Computed values

Within r²SCAN+rVV10, ZnGaSnSb3 (Imm2, no. 44) is found to have a volume per atom of 30.3 Å3/atom.
CaLaCuAsP (Cm, no. 8) was studied in DFT-PBEsol, where its volume per atom equals 24.2 Å3/atom.
a-SiO2–Y2O3 (91.9 mol% SiO2, 8.1 mol% Y2O3) was studied in r²SCAN+rVV10 (remark: a learned potential made the glass), where its harmonic specific heat at 100 K equals 0.245 J/(g K), its harmonic specific heat at 150 K equals 0.380 J/(g K), its harmonic specific heat at 200 K equals 0.492 J/(g K), its harmonic specific heat at 250 K equals 0.585 J/(g K), its harmonic specific heat at 300 K equals 0.662 J/(g K) and its harmonic specific heat at 400 K equals 0.778 J/(g K).
NiCr2Se4 (C2/m, no. 12) was studied in r²SCAN+rVV10, where its max. atomic moment equals 2.79 μB, its saturation magnetic polarisation J_s equals 0.00 T and its energy by which FM order is favored over the best competing order equals -43.2 meV per magnetic atom.